Simulation summary

r²SCAN + spin-orbit coupling gives monoclinic Cu2ZrTeS2 (C2/m, #12) (remark: The undoped crystal's own electrons and holes change the coefficient by 10 μV/K or more up to 10¹⁹ per cm³ at 600 K and up to 10¹⁹ at 900 K, and the second set's often at heavier doping and lower temperature too. Those values hang on the gap, and on giving electrons and holes the same relaxation time. r2SCAN usually makes a gap too narrow. HSE06 gives these bands a gap of 0.65 eV) a undoped Seebeck coefficient (best conducting, 300 K) of 275 μV/K, a undoped Seebeck coefficient (best conducting, 600 K) of 166 μV/K, a undoped Seebeck coefficient (best conducting, 900 K) of 125 μV/K, a undoped Seebeck coefficient (second, 300 K) of 355 μV/K, a undoped Seebeck coefficient (second, 600 K) of 236 μV/K and a undoped Seebeck coefficient (second, 900 K) of 201 μV/K.
r²SCAN+rVV10 and r²SCAN predicts that hexagonal strontium arsenide (SrAs) (P-62m, #189) has a largest shear thickness coupling k2 of 0.2 %, a largest clamped film e31f of 0.09 C/m² and a largest harvesting figure of 0.1 GPa.
r²SCAN+rVV10 predicts that CaFe2O4-type SrIn2O4(100)/trigonal BaZnO2(10-10) has a work of separation of 2.28 J/m², a shortest distance across of 2.01 Å and an interface dipole of 1.10 eV.
DFT-r2SCAN predicts that tetragonal intermetallic NbNi12Al3 (P4/mmm, #123) has a bulk modulus of 209 GPa.
r²SCAN+rVV10 predicts that tetradymite-type Bi2Te2Se (R-3m) has a specific heat at 300 K of 0.165 J/(g K).
DFT-r2SCAN predicts that monoclinic WO2(SeO3) (Cc, #9) (remark: signs depend on the cell's orientation) has a piezoelectric stress coefficient (e31) of 0.30 C/m², a piezoelectric stress coefficient (e32) of -0.62 C/m², a piezoelectric stress coefficient (e33) of -4.16 C/m² and a piezoelectric stress coefficient (e35) of 2.52 C/m².
r²SCAN+U gives Rb2NaCrF6 (Fm-3m) (at 300 K) a cubic forces at classical thermal displacements percent of harmonic of 21, a four phonon percent of heat carrying phonons scattering of 20 and a tunnelling percent of conductivity of 8.
HSE06 + spin-orbit coupling gives the GaAsP (37.5% P)–GaAs heterointerface (substrate: GaAs0.625P0.375(001)) an electron barrier from the first layer into the second of -0.203 eV, a hole barrier from the first layer into the second of -0.229 eV, a calculated first layer's gap of 1.82 eV and a calculated second layer's gap of 1.39 eV.
DFT-r2SCAN gives orthorhombic intermetallic CeGa (Cmcm, #63) a unscreened plasma energy of free electrons of 2.46 eV, a least unscreened plasma energy over polarisations of 2.06 eV, a lowest plasmon of 12.80 eV, a plasmonic quality −ε1/ε2 at 633 nm of 0.04, a sunlight absorbed by an opaque piece of 47 % and a daylight through a 10 nm film of 27 %.
DFT-r2SCAN gives W substituting for Nb (site 1 of 4) in Ta2Nb4As3P3 (Cm) (1 in 12) a lattice constant a of 12.04 Å, a lattice constant b of 3.408 Å, a lattice constant c of 10.11 Å, a mean distance from the doped site to its 6 nearest neighbours of 2.550 Å and a change in volume per atom of -0.572 %.
DFT-r2SCAN gives cubic intermetallic Ti2VW (F-43m, #216) a magnetisation of 0.44 T and a spin polarisation at Fermi level of 4 %.
DFT-r2SCAN predicts that tetragonal intermetallic Sr4YIn5 (P4/mmm, #123) has a volume of 31.8 Å³ per atom.
DFT-r2SCAN predicts that tetragonal intermetallic La2Cu4AuGa3 (P-4m2, #115) has a volume of 18.6 Å³ per atom.
DFT-r2SCAN gives tetragonal barium gold zinc germanide (Ba2Au4Zn3Ge) (P-4m2, #115) a width of hyperbolic range of 0.00 eV and a mean interband ε2 from 800 to 2500 nm of 45.
DFT-HSE06 predicts that monoclinic rubidium sodium lead fluoride (RbNa2PbF8) (P2/m, #10) has a sizes of the largest moments within atomic spheres (F) of 0.48 μB.
DFT-r2SCAN gives monoclinic intermetallic WRhPt3 (C2/c, #15) a unscreened plasma energy of free electrons of 3.41 eV, a least unscreened plasma energy over polarisations of 2.71 eV, a sunlight absorbed by an opaque piece of 33 %, a daylight through a 10 nm film of 8 %, a width of hyperbolic range of 0.00 eV and a mean interband ε2 from 800 to 2500 nm of 63.
DFT-r2SCAN gives orthorhombic intermetallic Mg6Pt2Au (Immm, #71) a states at the Fermi level per eV per atom of its element (Pt 5d) of 0.10 and a states at the Fermi level per eV per atom of its element (Au 5d) of 0.029.
DFT-r2SCAN gives hexagonal intermetallic Sc3Pd2In4 (P-6, #174) a shear modulus of 50.9 GPa, a Young's modulus of 129 GPa, a Poisson ratio of 0.27, a density of 7.30 g/cm³, a hydrostatic bulk modulus of 91.1 GPa and a universal anisotropy index of 0.49.
DFT-r2SCAN predicts that cubic calcium cobalt arsenide (CaCo4As12) (Im-3, #204) has an elastic constant (C11) of 236 GPa, an elastic constant (C12) of 55.6 GPa and an elastic constant (C44) of 67.5 GPa.
DFT-r2SCAN gives monoclinic strontium nickel arsenide (Sr3Ni2As4) (C2/m, #12) a states at the Fermi level of 0.43 per eV per atom.
r²SCAN+rVV10 predicts that amorphous Zn40Al31Ga29 oxide (remark: a learned potential made the glass; this method failed its lab check; its conductivities tend to be low) has a Allen-Feldman thermal conductivity at 300 K of 0.812 W/(m K) and a thermal diffusivity at 300 K of 0.322 mm²/s.
DFT-r2SCAN gives BaMg2Au2Sn2 (R-3m) an electrons per atom (filled shells, Sn 5p) of 3.8 and a band centre from the Fermi level (filled shells, Sn 5p) of -2.58 eV.
DFT-r2SCAN gives monoclinic Ca3Si2N2 (P2_1/m, #11) a mean Bader charge (Ca) of 1.44 e, a mean Bader charge (Si) of 0.03 e and a mean Bader charge (N) of -2.18 e.
r²SCAN+rVV10 predicts that monoclinic K2Pb2SeS2 (C2/m, #12) has a calculated least direct gap with spin-orbit coupling of 1.08 eV.